We ran PBEsol+DMFT on a (100) film of Sc4TiAs5 (about 8 Å thick ({310} on the underlying cubic axes), with Mg for the outermost Sc) and found that its electronic heat capacity coefficient is 2.60 mJ/(mol K²).

When vanadium(001) (V) in Pm$\bar{3}$n (6.5 Å thick layer) is calculated with PBEsol+DMFT, the electronic heat capacity coefficient is 6.170 mJ/(mol K²).

We ran PBEsol+DMFT on Sr$_3$MnN$_3$ in P6$_3$/m ((0001) in-plane biaxial strain of -1%) and found that its electronic heat capacity coefficient is 51.219 mJ/(mol K²).

We ran PBEsol+DMFT on Ca$_2$IrRhGa in C2 and found that its electronic heat capacity coefficient is 4.610 mJ/(mol K²).